When CrCu2Ti6V6 (space group Fmmm) is calculated with MACE-MPA-0 (machine-learned potential), the cell volume V is 861.7 Å³ and the number of atoms in the cell is 60.
We ran rMS-RPBEl on AlN and found that its cell volume V (Z = 2) is 42.51 Å³.
When Cd2LiRh (space group Fm-3m) is calculated with r²SCAN, the cell volume V is 264.5 Å³ and the number of formula units Z is 4.
When HfSe (space group P-6m2) is calculated with HSE, the cell volume V is 38.41 Å³ and the number of formula units Z is 1.
We ran r²SCAN+rVV10 on CrSSe3TiZn (space group P3m1) and found that its cell volume V (42 atoms) is 850.1 Å³.
When AsSb2Te4 (space group R-3m) is calculated with DFT-LDA, the cell volume V (hexagonal axes) is 614.0 Å³ and the number of atoms in the cell is 21.
When As3Co12Nd2P4 (space group P-6) is calculated with GGA-PBE, the cell volume V (21 atoms) is 273.6 Å³.
When BNi (space group P2_12_12_1) is calculated with r²SCAN, the cell volume V (16 atoms) is 125.6 Å³.